Simulation summary

cubic BaSe(100)/cubic MgTe₂(100)
functional: r²SCAN+rVV10
work of separation: 0.331 J/m²
shortest distance across: 3.17 Å
interface dipole: -0.571 eV

rhombohedral SbB₃S₆ (R3)
functional: r²SCAN+rVV10
net moment: 0.00 μB per atom

Cu2InGaS4 (I-4), +1.5% uniaxial strain along [110]
functional: HSE06
calculated smallest direct gap: 1.683 eV
energy relative to the unstrained cell: 1.186 meV/atom
uniaxial stress, positive in tension: 1.242 GPa

Fm-3m NiSi2(110) on Fm-3m GeTe(100)
functional: r²SCAN+rVV10 with HSE06 band edges
remark: this method failed a lab check: a barrier's change between two metals on one substrate
electron barrier: 0.49 eV
hole barrier: -0.21 eV